monolayer CaI2 stacked on monolayer ZrNCl | HSE06 with r2SCAN's spin-orbit shift | theoretical energy gap of ZrNCl 2.88 eV | theoretical energy gap of CaI2 4.65 eV
AgBa2NaO4 in P4/mmm, tetragonal, at 600 K | r²SCAN | lattice thermal conductivity κL 2.2 W/m·K | phonon thermal conductivity of the isotopically pure crystal 2.2 W/m·K | lattice contribution to the thermal conductivity with 100 nm grains 1.9 W/m·K | phonon thermal diffusivity 0.94 mm²/s | CV per unit volume 2.38 MJ/(m³ K) | specific-heat-weighted anharmonic phonon linewidth in percent of frequency 6.1